First-principles data

r²SCAN run on Ba₂MgIn₃ (Fmmm) finished: mean atoms-in-molecules (AIM) charge on Ba = 1.18 e, mean atoms-in-molecules (AIM) charge on Mg = 1.03 e, mean atoms-in-molecules (AIM) charge on In = -1.13 e
r²SCAN run on Ba₃Pd₂Au₃ (Cmcm) finished: mean atoms-in-molecules (AIM) charge on Ba = 1.31 e, mean atoms-in-molecules (AIM) charge on Pd = -0.69 e, mean atoms-in-molecules (AIM) charge on Au = -0.86 e
r²SCAN run on Cs3Cd2SnF9 (P-3m1) finished: mean atoms-in-molecules (AIM) charge on Cs = 0.91 e, mean atoms-in-molecules (AIM) charge on Cd = 1.48 e, mean atoms-in-molecules (AIM) charge on Sn = 1.66 e, mean atoms-in-molecules (AIM) charge on F = -0.82 e
r²SCAN+rVV10 run on CaSn₂F₆ (P1̄) finished: mean atoms-in-molecules (AIM) charge on Ca = 1.71 e, mean atoms-in-molecules (AIM) charge on Sn = 1.56 e, mean atoms-in-molecules (AIM) charge on F = -0.80 e
r²SCAN+rVV10 run on NaBaAs₂ (Pnma) finished: mean atoms-in-molecules (AIM) charge on Na = 0.80 e, mean atoms-in-molecules (AIM) charge on Ba = 1.30 e, mean atoms-in-molecules (AIM) charge on As = -1.05 e
r²SCAN run on Ti4AlSnC2 (P-6m2) finished: mean atoms-in-molecules (AIM) charge on Ti = 1.47 e, mean atoms-in-molecules (AIM) charge on Al = -0.83 e, mean atoms-in-molecules (AIM) charge on Sn = -0.87 e, mean atoms-in-molecules (AIM) charge on C = -2.09 e
r²SCAN+rVV10 run on Sr₆IrPd (C2/m) finished: mean atoms-in-molecules (AIM) charge on Sr = 0.87 e, mean atoms-in-molecules (AIM) charge on Ir = -2.97 e, mean atoms-in-molecules (AIM) charge on Pd = -2.28 e
r²SCAN+U run on AgCoIrF6 (P-31c) finished: mean atoms-in-molecules (AIM) charge on Ag = 0.85 e, mean atoms-in-molecules (AIM) charge on Co = 1.55 e, mean atoms-in-molecules (AIM) charge on Ir = 1.71 e, mean atoms-in-molecules (AIM) charge on F = -0.69 e